First-principles data

r2SCAN+rVV10 with HSE06 band edges run on SeTeZn₂ [No. 160], Se self-interstitial (Seᵢ), under the most favorable growth conditions for the defect finished: formation energy at the VBM for charge state +2 = 3.00 eV, formation energy at the VBM for charge state 0 = 2.38 eV, formation energy at the VBM for charge state -1 = 4.33 eV, formation energy at the VBM for charge state -2 = 5.94 eV
r2SCAN with HSE06 band edges run on Ba₂Ge [No. 62], Ge self-interstitial (Geᵢ), under the most favorable growth conditions for the defect (remark: further charges may be stable) finished: formation energy at the VBM for charge state +1 = 1.22 eV, formation energy at the VBM for charge state 0 = 1.30 eV, formation energy at the VBM for charge state -1 = 1.54 eV, formation energy at the VBM for charge state -2 = 1.98 eV
r2SCAN with HSE06 band edges run on CaGe2O5 [P-1], interstitial H, in the growth that favours it most finished: formation energy at the VBM for charge state +1 = -1.98 eV, formation energy at the VBM for charge state -1 = 6.28 eV
r2SCAN with HSE06 band edges run on wurtzite-stannite CdCu₂GeSe₄, Mg-for-Cu substitution (MgCu), under the most favorable growth conditions for the defect finished: formation energy at the VBM for charge state +1 = -0.06 eV, formation energy at the VBM for charge state 0 = 0.87 eV